Si [Fd-3m], Se migration by the vacancy mechanism, diamond-cubic, on Si's site, paired with a vacancy of Si, charge +1, unpaired electrons: 1 by HSE (remark: The lowest form's or the saddle's largest moves, in the smaller cell and then in HSE06, add up to over 0.8 Å, so HSE06's value is less sure) -> three-dimensional migration energy 2.07 eV, highest transition state energy for dopant hopping 1.52 eV
HfZnO3 [R3c, rhombohedral] by HSE -> theoretical direct gap Eg,dir 5.338 eV, harmonic average of the effective mass of holes over crystal directions 2.336 m_0, Voigt–Reuss–Hill shear modulus 85.42 GPa, Young's modulus (Voigt–Reuss–Hill average) 221.3 GPa, elastic stiffness c11 316.8 GPa, elastic stiffness c12 142.7 GPa
C6H4Cu2N2S2 [Ama2] by r2SCAN and r2SCAN+rVV10 (remark: signs depend on the cell's orientation) -> r13 (electronic contribution) -4.06 pm/V, r51 (electronic contribution) -2.43 pm/V, r33 (electronic contribution) -0.69 pm/V, r23 (electronic contribution) -0.30 pm/V, r42 (electronic contribution) -0.19 pm/V
α-AlF3 [R-3c], O on F's site by DD-RSH-CAM -> (+1/0) CTL above the VBM 5.41 eV, (+1/0) CTL below the CBM 10.22 eV, (0/-1) CTL above the VBM 9.00 eV, (0/-1) CTL below the CBM 6.63 eV
PtBaP [P-6m2, hexagonal] by r²SCAN -> ε2 at 3 eV excluding the intraband (Drude) term 3.5, ε2 at 5 eV excluding the intraband (Drude) term 5.6
Sn3Ti7O20 [Cmmm, orthorhombic] by r2SCAN with spin–orbit coupling -> valence-band spin-splitting energy 0.00 meV, valence-band spin-splitting strength αv 0.00 eV Å, conduction-band spin splitting 0.00 meV, CB spin-splitting coefficient α 0.00 eV Å
C14H12Co3N2O12 [P-1, triclinic] by r2SCAN+rVV10 -> EFG tensor eigenvalue Vzz for N -6.93 ×10²¹ V/m², EFG asymmetry parameter η at the N site 0.17, size of the N NMR quadrupolar coupling CQ 3.42 MHz, frequency of the uppermost N NQR line 2.72 MHz
AlP/GaPSb (Sb fraction 0.4375) heterojunction grown on AlAs0.75P0.25(001) by HSE06 with spin–orbit coupling -> band offset CBM(second layer) − CBM(first layer) 0.637 eV, band offset VBM(first layer) − VBM(second layer) -1.332 eV, theoretical bandgap of the first layer 1.954 eV, theoretical bandgap of the second layer 1.259 eV
Sc3S4 [Cmmm, orthorhombic] by r²SCAN -> reflectance at 450 nm 27 %, reflectance at 550 nm 17 %, reflectance at 633 nm 12 %, reflectance at 650 nm 11 %
Ir5ZrSc4 [P4/mmm, tetragonal] by r²SCAN -> spectral position of the reflectivity minimum 410 nm, dip reflectance 35 %
MoV2B4 [Immm, orthorhombic] by r²SCAN -> G 234 GPa, Young modulus 558 GPa, Poisson coefficient 0.19, ρ_calc 6.47 g/cc, hydrostatic bulk modulus 304 GPa, AU 0.06
ZnPd3 [Pm-3m, cubic], +1.5% (001) biaxial strain by DFT-LDA -> average DOS within approximately ±0.2 eV of the Fermi level 0.992 states/eV per atom, Fermi-surface average of vF 3.674 10⁵ m/s, E(ε) − E(0) 2.106 meV per atom, average in-plane normal stress (+ tensile, − compressive) 1.311 GPa
Al(111) on YAlO3(010) (orthorhombic perovskite structure) by r2SCAN+rVV10 -> vertical distance across the interface 1.85 Å
InNi5Te [P4/mmm, tetragonal] by optB86b-vdW -> average DOS within approximately ±0.2 eV of the Fermi level 0.601 states/eV per atom
WMg2CaN4 [Pmn2_1, orthorhombic], mobile electrons by r2SCAN with spin–orbit coupling -> S at carrier concentration 1e+18 cm⁻³ and T = 600 K -719 uV/K, S at carrier concentration 1e+19 cm⁻³ and T = 600 K -521 uV/K, S at carrier concentration 1e+20 cm⁻³ and T = 600 K -329 uV/K, S at carrier concentration 1e+21 cm⁻³ and T = 600 K -165 uV/K
AlCdSbTe [R3m, rhombohedral] by DFT-LDA -> E_form -0.2 eV per atom